DFT results

Q: What does r2SCAN give for MnAu₆Ge [I4/mmm]?
A: The energy above the convex hull is 87 meV/atom, the cohesive energy is 3.49 eV per atom, the DOS(EF) is 0.30 per eV per atom, the band value of the electronic specific heat coefficient is 5.60 mJ/(mol K²), the density is 15.51 g/cc and the formation energy E_f calculated with spin–orbit coupling (SOC) is -0.038 eV per atom.

Q: What does r2SCAN give for Li₂Nd₂Si₃ [Cmcm]?
A: The energy above the convex hull is 0.0 meV/atom, the DOS(EF) is 0.14 per eV per atom, the band value of the electronic specific heat coefficient is 2.31 mJ/(mol K²) and the density is 4.60 g/cc.

Task: estimate the r2SCAN result for Sc₅Ga₃ [C2/m].
Answer: energy above the convex hull 9 meV/atom, cohesive energy 4.18 eV per atom, DOS(EF) 0.80 per eV per atom, band value of the electronic specific heat coefficient 15.04 mJ/(mol K²) and density 4.31 g/cc

Task: estimate the r2SCAN result for MgNiAl₅ [P4/mmm].
Answer: energy above the convex hull 37 meV/atom, cohesive energy 3.68 eV per atom, DOS(EF) 0.31 per eV per atom, band value of the electronic specific heat coefficient 5.11 mJ/(mol K²) and density 3.21 g/cc

Q: What does r2SCAN give for Zr₂TiPd₄As₄ [Pm]?
A: The energy above the convex hull is 18 meV/atom, the cohesive energy is 4.85 eV per atom, the DOS(EF) is 0.14 per eV per atom, the band value of the electronic specific heat coefficient is 3.6 mJ/(mol K²) and the density is 8.10 g/cc.

Task: estimate the r2SCAN result for Ba₃AlGe₃ [Imm2].
Answer: energy above the convex hull 13 meV/atom, cohesive energy 3.69 eV per atom, DOS(EF) 0.39 per eV per atom, band value of the electronic specific heat coefficient 6.37 mJ/(mol K²) and density 5.01 g/cc

Q: What does r2SCAN give for La₂RuCu₃Ge₄ [P-4m2]?
A: The energy above the convex hull is 88 meV/atom, the cohesive energy is 4.68 eV per atom, the DOS(EF) is 0.44 per eV per atom, the band value of the electronic specific heat coefficient is 10.5 mJ/(mol K²) and the density is 7.85 g/cc.

Task: estimate the r2SCAN result for Mg2FeNi5B2 [P4/mbm].
Answer: energy above the convex hull 45 meV/atom, cohesive energy 4.63 eV per atom, DOS(EF) 0.48 per eV per atom, band value of the electronic specific heat coefficient 11.4 mJ/(mol K²) and density 6.43 g/cc

Task: estimate the r2SCAN result for GdFe₂AsN [Cmcm].
Answer: energy above the convex hull 1 meV/atom, cohesive energy 4.99 eV per atom, DOS(EF) 0.29 per eV per atom, band value of the electronic specific heat coefficient 3.45 mJ/(mol K²) and density 8.31 g/cc

Task: estimate the r2SCAN result for Ca₃ScRh₈ [R3m].
Answer: energy above the convex hull 22 meV/atom, cohesive energy 4.99 eV per atom, DOS(EF) 0.92 per eV per atom, band value of the electronic specific heat coefficient 26.0 mJ/(mol K²) and density 7.95 g/cc

Task: estimate the r2SCAN result for Mg₅Rh₆Al [Immm].
Answer: energy above the convex hull 0.0 meV/atom, cohesive energy 4.34 eV per atom, DOS(EF) 0.41 per eV per atom, band value of the electronic specific heat coefficient 11.5 mJ/(mol K²) and density 7.34 g/cc

Task: estimate the r2SCAN result for NiRhZnIn [Pmmm].
Answer: energy above the convex hull 65 meV/atom, cohesive energy 3.81 eV per atom, DOS(EF) 0.25 per eV per atom, band value of the electronic specific heat coefficient 2.32 mJ/(mol K²) and density 9.96 g/cc

Task: estimate the r2SCAN result for Sc4TeSe3 [Pmmm].
Answer: energy above the convex hull 82 meV/atom, cohesive energy 4.89 eV per atom, DOS(EF) 0.61 per eV per atom, band value of the electronic specific heat coefficient 11.60 mJ/(mol K²), density 5.21 g/cc and formation energy E_f calculated with spin–orbit coupling (SOC) -1.638 eV per atom

Task: estimate the r2SCAN result for Sr₃Co₂Ga₃ [C2/m].
Answer: energy above the convex hull 162 meV/atom, cohesive energy 3.13 eV per atom, DOS(EF) 0.65 per eV per atom, band value of the electronic specific heat coefficient 12.16 mJ/(mol K²) and density 4.97 g/cc

Q: What does r2SCAN give for Mg₂GaGe [Amm2]?
A: The energy above the convex hull is 72 meV/atom, the cohesive energy is 2.73 eV per atom, the DOS(EF) is 0.16 per eV per atom, the band value of the electronic specific heat coefficient is 1.52 mJ/(mol K²) and the density is 4.02 g/cc.

Task: estimate the r2SCAN result for La₂PtCu₅ [Cmcm].
Answer: energy above the convex hull 59 meV/atom, cohesive energy 4.49 eV per atom, DOS(EF) 0.50 per eV per atom, band value of the electronic specific heat coefficient 9.36 mJ/(mol K²), density 8.93 g/cc and formation energy E_f calculated with spin–orbit coupling (SOC) -0.355 eV per atom